DFT results

Hg2PuF4 in C2/m; r2SCAN+U; μ0M 0.32 T; P(EF) 91 %
CsBa2CoO4 in Cmcm; HSE06; calculated Eg 2.9 eV
Mg2CdZnSe4 in Cm; vdW-DF3-opt1; calculated Eg 1.5 eV
Zn2MoO4(SeO3) in P21; HSE06; calculated smallest direct band-gap energy Eg,dir 5.30 eV; calculated fundamental gap including spin–orbit effects 5.29 eV
chromous phosphate in P21/c, temperature: 600 K; r2SCAN+U; κph ∥ a 2.8 W/(m·K); LTC along the b-axis 2.9 W/(m·K); LTC along the c-axis 3.3 W/(m·K)
CrRh4Pt4 in I4/mmm; r2SCAN with spin–orbit coupling; orbital contribution to the Cr magnetic moment with spins oriented along the c axis 0.050 μB; Cr orbital moment for magnetization along the a axis 0.040 μB
Mg2Ir2Si in P4/mbm; r²SCAN; absorptive part of the interband relative permittivity at 0.5 eV 23; absorptive part of the interband relative permittivity at 0.75 eV 13; absorptive part of the interband relative permittivity at 1 eV 6.8; absorptive part of the interband relative permittivity at 1.25 eV 4.5; absorptive part of the interband relative permittivity at 1.5 eV 4.3; absorptive part of the interband relative permittivity at 2 eV 9.9
YAg2Sn2 in I4/mmm; r²SCAN; cell volume per atom 23 Å3/atom
Cu4O(SeO3)3 in P-1; r2SCAN+U; magnetic moment 0.0 Bohr magnetons per atom
Ti2MnSe3S3 in Cm; r2SCAN+rVV10 (remark: doubtful: it includes the strain energy of another functional's geometry); formation energy -1.2 eV/atom
Ge2Si2C in Imm2, P = 8 GPa; r²SCAN; longest Ge–X distance (X = first-shell neighbor) 2.329 angstrom; (V − V0)/V0 -6.177 %
Zr3VSe6 in R-3; r²SCAN; magnetic moment 0.0 Bohr magnetons per atom